Simulation summary

Calculations on Sn8Cd3Be4CuP16 (I-4, no. 82) with r2SCAN yield a unit cell volume of 1408 Å³ and a number of atoms in the cell of 64.
Calculations on CdIn2PbAs4 (I-42m) with SG4 yield a unit cell volume of 460.6 Å³ and a number of formula units Z of 2.